Calculated properties

cubic Eu$_{4}$TlAl (F$\bar{4}$3m, No. 216) was studied in PBE+U, where its cell volume V (Z = 16) equals 3497 Å³.

Within PBE+D3(BJ), monoclinic MoCrO$_{6}$ (Pm, No. 6) is found to have a cell volume V (Z = 1) of 119.4 Å³ and a volume per atom of 14.92 Å³.

Within r2SCAN+rVV10, triclinic Tl$_{2}$BiCu$_{3}$Se$_{4}$ (P$\bar{1}$, No. 2) is found to have a cell volume V (Z = 2) of 476.2 Å³.

rhombohedral TlSc$_{4}$Se$_{3}$ (R$\bar{3}$m, No. 166) was studied in r2SCAN meta-GGA, where its cell volume V (hexagonal axes, Z = 3) equals 516.2 Å³.

Within r2SCAN meta-GGA, YPd2As2 (I4/mmm) is found to have a cell volume V of 185.4 Å³ and a number of atoms in the cell of 10.

Within RPBE, CaPtO3 (Cmcm) is found to have a cell volume V of 243.2 Å³ and a number of formula units Z of 4.

monoclinic silicon (Si) (P2$_{1}$/m, No. 11) was studied in PET-OMAD-S (machine-learned potential), where its cell volume V (10 atoms) equals 206.1 Å³.

monoclinic ordered Sn$_{0.6}$Si$_{0.35}$Ge$_{0.05}$ (Pm, No. 6) was studied in r2SCAN meta-GGA, where its cell volume V (20 atoms) equals 576.8 Å³.

Within GGA-PBE, cubic Ni$_{2}$InSn (Fm$\bar{3}$m, No. 225) is found to have a cell volume V of 255.0 Å³, a number of atoms in the cell of 16 and a volume per atom of 15.94 Å³.

tetragonal Fe$_{2}$Co$_{4}$InGa (P4/mmm, No. 123) was studied in r2SCAN meta-GGA, where its cell volume V equals 98.07 Å³ and its number of atoms in the cell equals 8.

Pd3As4P2 (Pca21) was studied in r2SCAN meta-GGA, where its cell volume V (Z = 4) equals 646.9 Å³.

Within MACE-MPA-0+D3(BJ) (machine-learned potential), monoclinic ordered SnSe$_{1.25}$S$_{0.75}$ (Cm, No. 8) is found to have a cell volume V (24 atoms) of 583.3 Å³.